Formula  Symmetry  Functional  Calculated E<sub>g</sub> (insulating spin channel) [eV]
RbCr2SnO8  C2/m  r²SCAN+U  3.28